Calculated properties

AuAsO3 (C2/m), electrons
functional: r2SCAN + spin-orbit coupling
remark: The undoped crystal's own electrons and holes change the coefficient by 10 μV/K or more up to 10²⁰ per cm³ at 300 K, up to 10²⁰ at 600 K and up to 10²⁰ at 900 K, and the second set's often at heavier doping and lower temperature too. Those values hang on the overlap, and on giving electrons and holes the same relaxation time. r2SCAN can close a real gap. HSE06 gives these bands a gap of 0.30 eV
peak τ-scaled power factor σS²/τ at 300 K: 5.8 ×10¹⁰ W/(m K² s)
peak τ-scaled power factor σS²/τ at 600 K: 11 ×10¹⁰ W/(m K² s)
peak τ-scaled power factor σS²/τ at 900 K: 16 ×10¹⁰ W/(m K² s)

monoclinic Zn3O(SO4)2 (P21/m), p-type carriers
functional: r2SCAN + spin-orbit coupling
peak τ-scaled power factor σS²/τ at 300 K: 6.2 ×10¹⁰ W/(m K² s)
peak τ-scaled power factor σS²/τ at 600 K: 10 ×10¹⁰ W/(m K² s)
peak τ-scaled power factor σS²/τ at 900 K: 12 ×10¹⁰ W/(m K² s)

Bi3AsSe3 (P21/m), holes
functional: HSE06 + spin-orbit coupling
peak thermoelectric power factor per relaxation time at 300 K for a thermopower magnitude of 100 μV/K or more: 6.6 ×10¹⁰ W/(m K² s)
peak thermoelectric power factor per relaxation time at 600 K for a thermopower magnitude of 100 μV/K or more: 27 ×10¹⁰ W/(m K² s)

tetragonal La2Hf2O5S2 (I4/mmm), conduction electrons
functional: HSE06 + spin-orbit coupling
peak τ-scaled power factor σS²/τ at 300 K: 4.9 ×10¹⁰ W/(m K² s)
peak τ-scaled power factor σS²/τ at 600 K: 9.5 ×10¹⁰ W/(m K² s)
peak τ-scaled power factor σS²/τ at 900 K: 14 ×10¹⁰ W/(m K² s)